compound & symmetry & theory & result \\
\hline
rhombohedral WHf$_{15}$Sc$_{16}$N$_{32}$ & R$\bar{3}$m & r2SCAN & volume of the conventional unit cell (hexagonal axes, Z = 3) 2189 Å³ \\
orthorhombic IrNiCoSi$_{6}$ & Imm2 & r2SCAN & volume of the conventional unit cell (Z = 2) 242.9 Å³ \\
rhombohedral AgCu$_{3}$O$_{2}$ & R$\bar{3}$m & PBE & volume of the conventional unit cell (hexagonal axes, 18 atoms) 265.4 Å³; volume per atom 14.74 Å³ \\
monoclinic Nb$_{2}$ScO$_{6}$ & P2$_{1}$/c & r2SCAN & volume of the conventional unit cell 213.7 Å³; number of formula units Z 2 \\
Pb4S3Se & Fmmm & PBE & volume of the conventional unit cell 887.9 Å³; number of atoms in the cell 32 \\
cubic Mo & Im$\bar{3}$m & LDA & volume of the conventional unit cell 30.20 Å³; number of atoms in the cell 2; volume per atom 15.10 Å³ \\
monoclinic TaMg$_{2}$YO$_{6}$ & Pc & r2SCAN & volume of the conventional unit cell (20 atoms) 223.0 Å³ \\
rhombohedral Sc$_{8}$GeAs$_{3}$Se$_{4}$ & R$\bar{3}$m & r2SCAN & volume of the conventional unit cell (hexagonal axes, 48 atoms) 988.3 Å³ \\
C2H4ClF6OSb & P21/c & r2SCAN+rVV10 & volume of the conventional unit cell (60 atoms) 739.8 Å³; volume per atom 12.33 Å³ \\
Ga3Al2AsSb4 & Cm & PBEsol & volume of the conventional unit cell 551.9 Å³; number of formula units Z 2; volume per atom 27.60 Å³ \\
trigonal AlCo$_{2}$MnGe$_{2}$ & P$\bar{3}$m1 & r2SCAN & volume of the conventional unit cell 78.30 Å³; number of atoms in the cell 6; volume per atom 13.05 Å³ \\
Sc3NiAl3Ge2 & P-62m & r2SCAN & volume of the conventional unit cell (Z = 1) 151.8 Å³ \\
Ta4Co7Ge6 & Im-3m & MACE-MPA-0 (machine-learned potential) & volume of the conventional unit cell (34 atoms) 457.7 Å³ \\
rhombohedral Sc$_{3}$LuLi$_{4}$C$_{2}$O$_{4}$ & R$\bar{3}$m & r2SCAN & volume of the conventional unit cell (hexagonal axes, 84 atoms) 894.6 Å³ \\
Cs3Cu2I5 & Pnma & PBEsol & volume of the conventional unit cell (Z = 4) 1637 Å³ \\
VAsP & C2/m & r2SCAN & volume of the conventional unit cell (Z = 4) 179.5 Å³ \\
tetragonal TlCs$_{4}$ICl$_{4}$ & I4/m & PET-OMat-S (machine-learned potential) & volume of the conventional unit cell 903.7 Å³; number of atoms in the cell 20 \\
fcc Sr & - & PBEsol & volume of the conventional unit cell (4 atoms) 207.4 Å³ \\
trigonal Ca$_{4}$Sb$_{2}$O$_{9}$ & P$\bar{3}$c1 & r2SCAN & volume of the conventional unit cell (30 atoms) 408.0 Å³ \\
cubic BiIn & F$\bar{4}$3m & PBEsol & volume of the conventional unit cell 303.8 Å³; number of atoms in the cell 8 \\
monoclinic ZrSiN$_{2}$O & Cc & PET-OMAD-S (machine-learned potential) & volume of the conventional unit cell 306.5 Å³; number of formula units Z 4 \\
orthorhombic Co$_{5}$Y$_{12}$Sb & Immm & r2SCAN & volume of the conventional unit cell 895.7 Å³; number of formula units Z 2 \\
orthorhombic La$_{2}$Mg & Cmcm & r2SCAN & volume of the conventional unit cell 406.8 Å³; number of formula units Z 4 \\
trigonal ordered K$_{0.25}$Na$_{1.75}$O & P3m1 & HSE06 & volume of the conventional unit cell 245.7 Å³; number of atoms in the cell 12 \\
SrCdInBr5 & C2/c & r2SCAN+rVV10 & volume of the conventional unit cell (Z = 4) 1162 Å³ \\
tetragonal Ga$_{3}$AuLa & I4mm & mBEEF & volume of the conventional unit cell 201.5 Å³; number of atoms in the cell 10; volume per atom 20.15 Å³ \\
C22H28Cl6O2Sn2 & P-1 & r2SCAN+rVV10 & volume of the conventional unit cell (60 atoms) 658.2 Å³ \\
Er3CuGa2Al3 & P-62m & r2SCAN & volume of the conventional unit cell 171.9 Å³; number of atoms in the cell 9 \\
Sn2AsTe & R-3m & MACE-MPA-0 (machine-learned potential) & volume of the conventional unit cell (hexagonal axes, 12 atoms) 335.5 Å³ \\
triclinic Am$_{3}$Si$_{2}$B$_{6}$O$_{16}$ & P$\bar{1}$ & r2SCAN & volume of the conventional unit cell 289.4 Å³; number of formula units Z 1 \\
orthorhombic Ge$_{2}$N$_{2}$O & Cmc2$_{1}$ & r2SCAN+D3(BJ) & volume of the conventional unit cell (20 atoms) 272.5 Å³ \\
monoclinic Ag$_{3}$POSe$_{3}$ & Cm & MACE-MPA-0 (machine-learned potential) & volume of the conventional unit cell 380.2 Å³; number of atoms in the cell 16 \\